Simulation summary

HSE06 run on 4H-SiC, missing Si atom adjacent to a B-on-C substitution (V_Si–B_C) (remark: B_C–v_Si(-1) can rearrange into a lower defect; B_C–v_Si(-2) can rearrange into a lower defect; B_C–v_Si can rearrange into a lower defect) finished: transition level above valence band (-1/-2) = 2.37 eV, transition level below conduction band (-1/-2) = 0.77 eV
PBEsol run on Ge4Sn in C2/m finished: lowest optical phonon at the zone centre (negative if imaginary) = 50.33 cm⁻¹, mean lattice thermal conductivity at 300 K = 19.77 W/(m K), mean lattice thermal conductivity at 300 K with a single isotope of each element = 21.09 W/(m K)
r2SCAN+U shifted to the HSE06 gap run on NiCrO4·H2O in C2/c finished: refractive index at 589 nm (at 7° from c) = 2.11, refractive index at 589 nm (along b) = 2.20, refractive index at 589 nm (nearly perpendicular to the bc plane) = 2.30
r²SCAN run on Y3Co2Pd in P4/mmm finished: interband ε2 (0.5 eV) = 12, interband ε2 (0.75 eV) = 12, interband ε2 (1 eV) = 13, interband ε2 (1.25 eV) = 15, interband ε2 (1.5 eV) = 22, interband ε2 (2 eV) = 17
r2SCAN+rVV10 run on amorphous SiSrAlOx (Si:Sr:Al = 52:35:13) (remark: a learned potential made the glass; this method failed its lab check; its conductivities tend to be low) finished: Allen-Feldman thermal conductivity (600 K) = 0.744 W/(m K)
r2SCAN with spin–orbit coupling run on NiIr in C2/m finished: magnetic anisotropy energy = 0.45 meV per magnetic atom
r2SCAN+rVV10 run on Bi2OS2 in C2/m, two-dimensional structure, 2 monolayers finished: electron effective mass = 1.02 electron masses
r2SCAN+rVV10 run on NaCeCuCl6 in C2/c finished: states at the Fermi level per eV per atom of its element (Ce 5d) = 0.037, states at the Fermi level per eV per atom of its element (Ce 4f) = 4.96, states at the Fermi level per eV per atom of its element (Cu 3d) = 2.65, states at the Fermi level per eV per atom of its element (Cl 3p) = 0.23
r²SCAN run on CeZr7O16 in I-4m2, temperature: 300 finished: lattice thermal conductivity in its best direction at 300 K by the Boltzmann equation in r2SCAN = 2.48 W/(m K), mean lattice thermal conductivity with one isotope of each element at 300 K by the Boltzmann equation in r2SCAN = 2.44 W/(m K), share of the heat-carrying phonons' scattering that is by four-phonon collisions at 300 K by the Boltzmann equation in r2SCAN = 18.5 %, free path beyond which half of the heat is carried at 300 K by the Boltzmann equation in r2SCAN = 4.1 nm, lattice thermal conductivity along a at 300 K by the Boltzmann equation in r2SCAN = 2.48 W/(m K), lattice thermal conductivity along b at 300 K by the Boltzmann equation in r2SCAN = 2.48 W/(m K)
WC run on Mg2LaSi2 in P4/mmm finished: volume = 21 Å³ per atom
r²SCAN run on hexagonal Mg3BN3 finished: energy of the cheapest swap of two unlike atoms = 2.60 eV
HSE06 run on Pd2AgZn in Fm-3m, neutral missing Zn atom (V_Zn), pure-element reservoirs, 32-atom supercell (remark: doubtful: it includes the strain energy of another functional's geometry) finished: formation energy = 2.5 eV
HSE06 run on hafnon (HfSiO4), missing O atom adjacent to a Si-on-Hf antisite (V_O–Si_Hf) finished: transition level above valence band (+2/0) = 3.77 eV, transition level below conduction band (+2/0) = 3.47 eV, transition level above valence band (0/-1) = 4.85 eV, transition level below conduction band (0/-1) = 2.39 eV, transition level above valence band (-1/-2) = 5.19 eV, transition level below conduction band (-1/-2) = 2.05 eV
r²SCAN run on Ta2NbW3Mo6 in Immm finished: volume = 16 Å³ per atom
r²SCAN run on Pt2GaSi in Pmmn finished: interband ε2 (3 eV) = 9.0, interband ε2 (5 eV) = 8.6
r2SCAN+rVV10 with HSE06 band edges run on P42/mnm RuO2(110) on Cmce Ba2PdF6(100) (remark: this method failed a lab check: a barrier's change between two metals on one substrate) finished: electron barrier = 1.70 eV, hole barrier = 2.32 eV